Computed values

Compound; Symmetry; Functional; Remark; Net moment [μB/formula unit]
Fe6PtAu; P4/mmm; GGA-PBEsol; another spin order may be lower; 16.15
LiK3GeO4; C2, monoclinic; GGA-PBE; -; 0.00